Q: What does r2SCAN+rVV10 give for BaClI (No. 62)?
A: The total magnetic moment per formula unit is 0.00 μB.